compound; functional; result
NiAl(110) (Pm-3m)/ZnS(110) (F-43m); r²SCAN+rVV10; "shortest interfacial contact distance 2.27 Å; dipole potential step across the interface 0.241 eV"
P-4m2 AlInP2(100) [zincblende (110)] on Fdd2 Au2O3(110); r²SCAN+rVV10; shortest interfacial contact distance 1.60 Å
CuS(0001) (P63/mmc)/BN(0001) (P63/mmc); r²SCAN+rVV10; shortest interfacial contact distance 2.90 Å
Pt2Ge(10-10) (P-62m)/BaAgP(10-10) (P63/mmc); r²SCAN+rVV10; "shortest interfacial contact distance 2.29 Å; dipole potential step across the interface 1.39 eV"
P-6m2 WC(10-10) on Pmc21 InGaN2(100) [wurtzite (11-20)]; r²SCAN+rVV10; "shortest interfacial contact distance 1.51 Å; dipole potential step across the interface 1.11 eV"
Pd3S(001) (Cmcm)/Ag2BaSnS4(100) (I222); r²SCAN+rVV10; shortest interfacial contact distance 2.29 Å
CoSi2(111) (Fm-3m)/PbTiO3(100) (P4mm); r²SCAN+rVV10; "shortest interfacial contact distance 1.70 Å; dipole potential step across the interface 1.58 eV"
Pm-3m AuZn(110) on Pna21 ZnSiN2(010); r²SCAN+rVV10; "shortest interfacial contact distance 1.93 Å; dipole potential step across the interface -0.0690 eV"
P4/mmm CoPt(100) on Pbca ZnSb(100); r²SCAN+rVV10; "shortest interfacial contact distance 2.49 Å; dipole potential step across the interface 0.08 eV"
CoGa3(100) (P42/mnm)/CrSi2(10-10) (P6222); r²SCAN+rVV10; shortest interfacial contact distance 2.24 Å
TaB2(10-11) (P6/mmm)/CuGaSe2(101) (I-42d); r²SCAN+rVV10; "shortest interfacial contact distance 1.98 Å; dipole potential step across the interface -0.16 eV"
NbGa3(112) (I4/mmm)/Ca3BN3(110) (P4/mmm); r²SCAN+rVV10; "shortest interfacial contact distance 1.93 Å; dipole potential step across the interface 2.33 eV"